Calculated properties

According to r2SCAN, Cs3NaHg2F9 [P-3m1] has a magnetic moment of 0.07 μB/atom. According to r2SCAN+U, Co3O2F4 [C2/m, no. 12] has an energy above the hull (EAH) of 97 meV/atom and a crystal density of 4.84 g/cm3. According to r2SCAN with HSE06 band edges, the F_O defect in ordered BaZr0.5Ti0.5O3 [Fm-3m, no. 225] (remark: further charges may be stable) has a (+/0) donor level above the valence band of 3.66 eV and a (+/0) donor level below the conduction band of 0.20 eV. At the r2SCAN level, Ti4InC2Sb [P-6m2] shows a total DOS at the Fermi energy calculated with SOC of 0.37 per eV per atom. According to TASK, Al4S4TeSe [Cm] has an electron effective mass m* of 0.74 m_0. According to r2SCAN+rVV10 with HSE06 band edges, the Sb_i defect in ScSbSe3 [R3m, no. 160] (remark: further charges may be stable) has a ZPL (h⁺ capture at q = -2) of 0.75 eV, a reorganization energy for hole capture by the q = -2 defect of 0.26 eV, an average phonon energy ⟨ħω⟩ for hole trapping at a defect of charge -2 of 17 meV, a classical activation barrier to radiationless hole capture at a centre of charge -2 of 0.23 eV, a vertical emission energy for radiative hole capture by the -2 state of 0.49 eV and an emission FWHM at room temperature for hole capture in charge state -2 of 0.28 eV. At the r2SCAN+rVV10 level, ZrTe2 (0001) [P-3m1] deposited on BaTiO3 (100) [Amm2] shows a minimum interfacial distance of 3.47 Å and an interface dipole potential of 1.76 eV. At the r2SCAN level, NiTi3S6 [P-31c, no. 163] shows a √⟨u²⟩ per Cartesian component for Ni at 0 K of 0.048 Å, a √⟨u²⟩ per Cartesian component for Ti at 0 K of 0.046 Å and a √⟨u²⟩ per Cartesian component for S at 0 K of 0.047 Å. According to DD-RSH-CAM, the Ba_Au defect in BaAuSF [Cmme, no. 67] (remark: further charges may be stable) has a (+/0) donor level above the valence band of 2.51 eV and a (+/0) donor level below the conduction band of 0.64 eV. At the r2SCAN level, Ba3Mg2In7 [R-3m, no. 166] shows an avg. Bader charge (Ba) of 1.12 e, an avg. Bader charge (Mg) of 1.32 e and an avg. Bader charge (In) of -0.86 e. According to TM, MoFe5 [P-62m, no. 189] (remark: doubtful) has a volume of 11.1 Å³/atom. At the PET-MAD-S 1.6 (machine-learned potential) level, V2MoPd [P4/mmm, no. 123] shows a lowest Γ-point phonon frequency excluding acoustic modes (imaginary reported as negative) of 131.3 cm⁻¹. At the r2SCAN level, Sr3Pt8Ag [R3m, no. 160] shows a Sr 4d projected DOS at the Fermi level (states/eV per Sr atom) of 0.28, a Pt 5d projected DOS at the Fermi level (states/eV per Pt atom) of 0.57 and an Ag 4d projected DOS at the Fermi level (states/eV per Ag atom) of 0.023. According to r2SCAN, YTiB4 [P6/mmm, no. 191] has a volume of 10.2 Å³/atom. At the r2SCAN+SOC level, CaPt2As [I-42d, no. 122] (at the lattice parameters of BaPt2As) shows a density of electronic states g(E) within roughly 0.2 eV on either side of the Fermi level of 0.389 states/eV per atom. At the r2SCAN+U level, Sr2YFeO5 [Cmc2_1, no. 36] (absolute temperature 600 K) shows a median phonon MFP for thermal transport of 7.8 nm, a median group velocity of heat-carrying phonons of 2.6 km/s and a median lifetime of heat-carrying phonons of 2.8 ps. According to r2SCAN+rVV10, WTeSe [C2/m, no. 12] has a formation energy from the elements of -0.35 eV/atom. According to r2SCAN, RhSF [P2_1/c, no. 14] has a nearest-neighbour Rh–F distance of 2.18 Å and a nearest-neighbour Rh–S distance of 2.22 Å. At the r2SCAN level, ZrRuFeAl [F-43m] shows a magnetic moment of 0.22 μB/atom. According to r2SCAN, L12 Ni3Sn has a phonon free energy at 50 K of 33 meV/atom, a phonon free energy at 100 K of 30 meV/atom, a phonon free energy at 200 K of 14 meV/atom, a phonon free energy at 298 K of -14 meV/atom, a phonon free energy at 600 K of -140 meV/atom and a phonon free energy at 1000 K of -366 meV/atom. According to r2SCAN, Ti4Cr2InGe [P-4m2, no. 115] has a bulk modulus B of 107 GPa. According to r2SCAN, kiddcreekite Cu6SnWS8 has a band center of the strongest IR absorption of 329 cm⁻¹, an infrared intensity IIR of the strongest IR-active phonon of 586 km/mol, a ΣI_IR of 1481 km/mol and a max. polar LO freq. of 429 cm⁻¹. At the r2SCAN+rVV10 level, cotunnite (PbCl2) shows a bulk modulus B of 33 GPa. When it is measured, the bulk modulus is 28.94 GPa (orthorhombic, single crystal, 298 K, adiabatic, Hill average from single-crystal elastic constants, Brillouin scattering). According to r2SCAN + SOC, Mo7Mn [R-3m, no. 166] has a magnetocrystalline anisotropy constant of -0.45 MJ/m³ and a magnetocrystalline anisotropy (MCA) of -0.35 meV per magnetic atom.